First-principles data

Calculations on cubic Ca$_{3}$Pt$_{4}$Al$_{4}$ (space group I$\bar{4}$3m) with r2SCAN yield a field gradient Vzz (Ca) of -3.13 ×10²¹ V/m², a field gradient's asymmetry (Ca) of 0.00, a quadrupole coupling size (Ca) of 3.09 MHz, a highest NQR line (Ca) of 0.662 MHz, a field gradient Vzz (Al) of -0.33 ×10²¹ V/m² and a field gradient's asymmetry (Al) of 0.00.
With r2SCAN + SOC, we obtain for hole carriers in cubic Sr$_{6}$TiO$_{8}$ (space group Fm$\bar{3}$m) a highest power factor over relaxation time (300 K) of 35 ×10¹⁰ W/(m K² s), a highest power factor over relaxation time (600 K) of 50 ×10¹⁰ W/(m K² s) and a highest power factor over relaxation time (900 K) of 51 ×10¹⁰ W/(m K² s).
With r2SCAN, we obtain for rhombohedral Sc$_{3}$MgRh$_{4}$ (space group R$\bar{3}$m) a shear modulus of 64.5 GPa, a Young's modulus of 169 GPa, a Poisson ratio of 0.31, a density of 7.38 g/cm³, a hydrostatic bulk modulus of 144 GPa and a universal anisotropy index of 0.06.
Calculations on monoclinic Be$_{3}$ZnSeTe$_{3}$ (space group Pm) (biaxial ε$_{∥}$ = -2%, (100) plane) with PBEsol yield a lowest optical phonon at the zone centre (negative if imaginary) of 51.71 cm⁻¹.
Calculations on triclinic FeIn$_{2}$TiO$_{6}$ (space group P1) with r2SCAN+U yield a net magnetic moment of 0.0 μB per atom.
Calculations on triclinic C$_{9}$H$_{13}$ClN$_{2}$O$_{2}$ (space group P$\bar{1}$) with HSE06 yield a calculated least direct gap of 2.75 eV and a calculated band gap with spin-orbit coupling of 2.64 eV.
Calculations on tetragonal Ba$_{2}$Au$_{3}$Sn$_{4}$Bi (space group P$\bar{4}$m2) with r2SCAN yield an absorption of a small sphere in water (400 to 700 nm) of 16 μm²/μm³ and an absorption of a small sphere in water (700 to 1350 nm) of 5.0 μm²/μm³.
Calculations on tetragonal HgInF (space group P4/nmm) with r2SCAN yield an absorption of a small sphere in water (400 to 700 nm) of 8.4 μm²/μm³ and an absorption of a small sphere in water (700 to 1350 nm) of 2.1 μm²/μm³.